V4MnRu (P4/mmm) was studied in RPA@r2SCAN, where its formation energy from the elements equals -0.31 eV atom⁻¹.

Y2ScHfN4 (P2/m) was studied in DFT (r2SCAN), where its formation energy from the elements equals -2.03 eV atom⁻¹.

ordered Mg0.25Hg0.75Te (P-43m) was studied in DFT (r2SCAN), where its formation energy from the elements equals -0.40 eV atom⁻¹.

Within DFT (r2SCAN), Mn2Co4AlSn (R-3m) is found to have a formation energy from the elements of -0.23 eV atom⁻¹.

KBaNiIrO6 (C2/m) was studied in DFT (r2SCAN), where its formation energy from the elements equals -1.55 eV atom⁻¹.

Within DFT-LDA, ZrMoSi (Pnma) (remark: doubtful: it includes the strain energy of another functional's geometry) is found to have a formation energy from the elements of -0.76 eV atom⁻¹.

Within r2SCAN+rVV10, Ba4IrAu (C2/c) is found to have a formation energy from the elements of -0.34 eV atom⁻¹.

C8H16Ag2N8Pt (P-1) was studied in r2SCAN+rVV10, where its formation energy from the elements equals -0.03 eV atom⁻¹.